Computed values

[PET-MAD-S 1.6+D3(BJ) (machine-learned potential)] KCuO2 (potassium copper oxide) (Cmcm): unit cell volume = 271.7 Å³, number of formula units Z = 4
[r2SCAN] Cs9C2N2I7 (P2/m): cell volume V = 844.0 Å³, number of formula units Z = 1
[r2SCAN] Ba2SrZn2 intermetallic (P4/mbm): volume of the conventional unit cell = 388.4 Å³, number of atoms in the cell = 10
[PBE+D3] rhombohedral Sb: conventional cell volume (hexagonal axes) = 188.4 Å³, number of atoms in the cell = 6
[r2SCAN] Li4Ti3O8 (lithium titanium oxide) (C2): volume of the conventional unit cell (30 atoms) = 281.7 Å³
[r2SCAN] FrCaAlF6 (francium calcium aluminum fluoride) (Imma): cell volume V (Z = 4) = 594.4 Å³
[LDA+U] KNiO6I (P312): volume of the unit cell (Z = 1) = 124.5 Å³
[r2SCAN] ThRh2Ga intermetallic (P63/mmc): volume of the conventional unit cell (Z = 2) = 150.5 Å³, volume per atom = 18.81 Å³
[r2SCAN] Li4NH (R-3m): cell volume (hexagonal axes, 36 atoms) = 378.7 Å³
[PET-MAD-S 1.6 (machine-learned potential)] Ga2Al2N3P (R3m): volume of the unit cell (hexagonal axes, Z = 3) = 305.5 Å³, volume per atom = 12.73 Å³
[MACE-MPA-0 (machine-learned potential)] AgInTe2 (silver indium telluride) (R3m): conventional cell volume (hexagonal axes, 12 atoms) = 422.3 Å³, volume per atom = 35.19 Å³
[r2SCAN] Tl3IBr2 (Immm): volume of the conventional unit cell = 474.0 Å³, number of formula units Z = 2
[PBEsol] Sc2TiZn3 intermetallic (Cmmm): unit cell volume (12 atoms) = 202.6 Å³, volume per atom = 16.89 Å³
[rev-vdW-DF2] NiBi2 intermetallic (C2/m): unit cell volume (Z = 4) = 299.4 Å³
[PET-OMat-S (machine-learned potential)] Bi2Te3 (bismuth telluride) (P21/m): cell volume V = 384.7 Å³, number of atoms in the cell = 10, volume per atom = 38.47 Å³
[r2SCAN] Ga2AlIn2N5 (gallium aluminum indium nitride) (R3m): unit-cell volume (hexagonal axes) = 384.5 Å³, number of atoms in the cell = 30
[PBE+U] Ca3MnPtO6 (calcium manganese platinum oxide) (R-3c): volume of the unit cell (hexagonal axes, Z = 6) = 838.9 Å³
[PBE] ZrV3N4 (zirconium vanadium nitride) (Cmmm) (remark: not the ground state; doubtful): unit cell volume (Z = 2) = 155.0 Å³, volume per atom = 9.690 Å³
[PBE] NaSbN2 (R-3m): volume of the unit cell (hexagonal axes) = 154.4 Å³, number of formula units Z = 3, volume per atom = 12.87 Å³
[r2SCAN] Y3Rh8Zn intermetallic (R3m): cell volume (hexagonal axes) = 613.1 Å³, number of atoms in the cell = 36
[r2SCAN] Li2CmMo4PoO16 (P-4): cell volume = 300.0 Å³, number of atoms in the cell = 24
[SevenNet-l3i5 (machine-learned potential)] OsRbCsO2F4 (Cm): volume of the conventional unit cell = 340.7 Å³, number of atoms in the cell = 18
[r²SCAN+rVV10] orpiment (As2S3) (P21/c): conventional cell volume (20 atoms) = 472.4 Å³, volume per atom = 23.62 Å³
[PBE] ordered Mg0.25Zn0.75O (Pm-3m): unit cell volume (8 atoms) = 80.31 Å³